La3PSeS (space group C2); PBEsol; cell volume V (Z = 2) 313.7 Å³